Calculated properties

compound, symmetry, case, functional, result
tetragonal ordered Mg₀.₅Cd₀.₂₅Zn₀.₂₅S, I4̄2m, Li_Mg defect, r2SCAN with HSE06 band edges, acceptor ionization energy (-1/0) 0.86 eV; (-1/0) charge transition level below the CBM 2.60 eV
Sr3O(CO4), I4/mcm, "Cl on O's site, site 16l at 0.12 0.62 0.33", r2SCAN with HSE06 band edges, (0/+1) charge transition level above the VBM 4.42 eV; donor ionization energy (0/+1) 2.17 eV; acceptor ionization energy (-1/0) 4.55 eV; (-1/0) charge transition level below the CBM 2.03 eV